Computed values

| formula | symmetry | method | cell volume (hexagonal axes, 18 atoms) [Å³] | volume per atom [Å³] |
|---|---|---|---|---|
| B1 Br1 N2 Sr2 | R-3m | DFT-PBE | 399.7 | 22.20 |